* triclinic Ga2Te2ClBr [P1], P1 ordering: HSE06+D3(BJ) computed bandgap energy 1.90 eV
* monoclinic Ba2PrRuO6 [C2/m]: HSE (remark: 4f levels left out) computed bandgap energy 2.37 eV
* orthorhombic RbSe [Immm], keeping the KSe lattice: HSE computed bandgap energy 2.12 eV
* CaLaAg2O4 [P4/mmm]: r²SCAN computed bandgap energy 0.00 eV
* Li4TeO5 [I4/m]: HSE computed bandgap energy 4.51 eV
* tetragonal Sr2Ir3AgGe4 [P-4m2]: r²SCAN computed bandgap energy 0.00 eV
* monoclinic Ag2Ni3Cl8 [C2/m]: r2SCAN+U computed bandgap energy 2.36 eV
* rhombohedral TlDySe2 [R-3m]: HSE (remark: 4f levels left out) computed bandgap energy 1.70 eV
* trigonal PbAs2O6 [P-31m]: HSE computed bandgap energy 3.86 eV
* tetragonal CS2 (carbon disulphide) [P42/mnm]: HLE16 computed bandgap energy 3.57 eV
* monoclinic C10H11ClO4S [P21]: HSE computed bandgap energy 5.04 eV
* cubic GaAl3As4 [P-43m]: G0W0 with spin-orbit coupling computed bandgap energy 2.07 eV; vs experiment: Ga0.25Al0.75As (alloy, F-43m): band gap 2.0 eV (300 K, indirect, Schottky barrier photoresponse)
* orthorhombic MgCd2S3 [Cmc21]: r2SCAN+rVV10 computed bandgap energy 2.38 eV
* triclinic Gd3Y5O12 [P1]: r²SCAN computed bandgap energy 4.24 eV
* rhombohedral NpZr3N6 [R-3]: HSE computed bandgap energy 2.28 eV
* InGa3As4 [Pmm2]: HSE computed bandgap energy 0.88 eV; vs experiment: In0.25Ga0.75As (alloy, F-43m): band gap 1.18 eV (film, strained on GaAs, optical measurement)